Simulation summary

1T-HfS2 (P-3m1), Mo on Hf's site / DD-RSH-CAM / Franck–Condon shift for hole capture at charge -1: 0.36 eV / mean energy of the phonons coupled to hole capture by a centre of charge -1: 34 meV / lower limit on the Huang–Rhys factor for hole capture by a center of charge -1: 10.9 / emission FWHM at 300 K for hole capture in charge state -1: 0.34 eV
diamond-cubic Ge (No. 227), substitutional Ba / r²SCAN with HSE06 band edges (remark: further charges may be stable) / Franck–Condon shift for hole capture at charge -1: 0.33 eV / mean energy of the phonons coupled to hole capture by a centre of charge -1: 14 meV / lower limit on the Huang–Rhys factor for hole capture by a center of charge -1: 23.9 / ΔE$_{b}$ (classical, nonradiative hole capture, q = -1): 0.03 eV